First-principles data

Compound  Symmetry  Functional  Result
β-AlCuCl4  -  r2SCAN+rVV10  average QTAIM atomic volume of Cu 14.6 Å^3; average QTAIM atomic volume of Al 4.6 Å^3; average QTAIM atomic volume of Cl 30.4 Å^3
rhombohedral Cd2La3Sb3O14  R-3m  r²SCAN  average QTAIM atomic volume of La 18.0 Å^3; average QTAIM atomic volume of Cd 14.7 Å^3; average QTAIM atomic volume of Sb 9.1 Å^3; average QTAIM atomic volume of O 13.7 Å^3